{"formula": "SrSn3Te4", "sg": "P4/mmm", "xc": "r²SCAN+rVV10", "average electron effective mass [mₑ]": 0.16}
{"formula": "Sc2AuSi2", "sg": "C2/m", "xc": "DFT-r2SCAN", "maximum ρλ over the transport axes [×10⁻¹⁶ Ω m²]": 33.1}
{"formula": "NiB", "sg": "Pnma", "case": "(0 0 1) surface plane, 11.8 Å thick film", "xc": "DFT-PBEsol", "work function φ [eV]": 4.87}
{"formula": "Pb5Se4Te", "sg": "R-3m", "case": "biaxial ε∥ = +1%, (0001) plane", "xc": "GFN1-xTB (tight binding)", "frequency of the lowest Γ-point optical mode (negative values denote imaginary frequencies) [cm⁻¹]": -65.66}